Calculated properties

C22H27Cl2NPb (space group C2, no. 5)
functional: HSE06
calculated band gap: 5.17 eV